Computed values

r2SCAN meta-GGA predicts that Ir3Sc3Ge2B (space group P-62m, hexagonal) has a formation energy per atom of -0.98 eV/atom.
r2SCAN meta-GGA gives Sn5Co2Ce4 (space group C2/m, monoclinic) a formation energy per atom of -0.59 eV/atom.
r2SCAN meta-GGA gives SnPb2STe2 (space group I4/mmm, tetragonal) a formation energy per atom of -0.40 eV/atom.
r2SCAN+rVV10 predicts that AgPdMgNaSb2 (space group Pmm2, orthorhombic) has a formation energy per atom of -0.37 eV/atom.
r2SCAN meta-GGA gives Rh3MnZr4 (space group P4/mmm, tetragonal) a formation energy per atom of -0.62 eV/atom.
DFT (PBEsol) predicts that Co5Ir (space group C2/m) has a formation energy per atom of 0.05 eV/atom.
HSE06 hybrid DFT gives Ba2O2Te (space group C2/m, monoclinic) a formation energy per atom of -1.87 eV/atom.
r2SCAN meta-GGA gives VWO4 (space group C2/m) a formation energy per atom of -2.44 eV/atom.